Simulation summary

Te₃Se₃ in #146; HSE06 with spin-orbit coupling; E_g,dir − E_g (HSE06+SOC) 0.19 eV; SOC-induced band gap narrowing (HSE06) 0.15 eV
Ca₂SnO₄ in #55; r²SCAN; softest optical mode frequency at q = 0 (negative if unstable) 107.2 cm-1; one-third of the trace of the high-frequency dielectric tensor 3.661; static refractive index n(0) averaged over directions 1.913
CaAgSi3 in I4mm; optB86b-vdW; atomic volume 19 Å³/atom
TiVMoIr in #216; r²SCAN; Ti 3d contribution to N(E_F) in states per eV per Ti atom 0.18; V 3d contribution to N(E_F) in states per eV per V atom 0.33; Mo 4d contribution to N(E_F) in states per eV per Mo atom 0.19; Ir 5d contribution to N(E_F) in states per eV per Ir atom 0.086
TiNi15Ge4 in P4/mmm; r²SCAN; lightness (L*) 84; CIELAB a* 1; CIELAB yellow-blue coordinate b* 6; chroma (C*_ab) 6
KScS₂ in #194; r²SCAN with spin–orbit coupling; energy separation of the spin-split valence bands 0.00 meV; linear-in-k valence-band spin-splitting parameter 0.00 eV Å; conduction-band spin splitting Δ_c 0.00 meV; k-linear conduction-band spin-splitting coefficient 0.00 eV Å
Mg₃PN in #11; r²SCAN; minimum magnesium–nitrogen bond distance d_min 2.01 Å; minimum magnesium–phosphorus bond distance d_min 2.57 Å
ZrPtSSe3 in Pm; r²SCAN+D3(BJ); softest optical mode frequency at q = 0 (negative if unstable) 80.32 cm-1
Cr5Se8 in C2/m; r²SCAN (remark: metallic, and in good metals electrons carry most of the heat); Pugh's ratio B/G 1.68; v_l 3.89 km s⁻¹; shear wave velocity 2.24 km s⁻¹; average sound velocity 2.49 km s⁻¹; T_Debye 261 K; amorphous limit of the lattice thermal conductivity 0.58 W/(m K)
CoRh₂Ga₈ in #12; r²SCAN; V_zz(Co) -2.65 ×10²¹ V/m²; electric field gradient asymmetry η at the cobalt nucleus 0.98; magnitude of the Co quadrupole coupling constant 26.9 MHz; position of the highest-frequency peak in the cobalt NQR spectrum 5.16 MHz; V_zz(Rh) -2.15 ×10²¹ V/m²; electric field gradient asymmetry η at the rhodium nucleus 1
L12 TaIr₃; r²SCAN; temperature coefficient of resistance (TCR) at 300 K 0.36 % per K; volume resistivity at 77 K 1.1 μΩ cm; lowest 8 nm nanowire resistivity among the three axes at 300 K 25 μΩ cm; current-weighted carrier mean free path ℓ (300 K) 21 nm; Drude momentum relaxation time at 300 K 22 fs; electronic part of the thermal conductivity at 300 K derived from the electrical resistivity via the W–F law 94 W/(m K)
In2Ga3PSb4 in R3m, (11-20) surface, 8.7 Å film; PBEsol; valence band maximum below the vacuum level 4.7 eV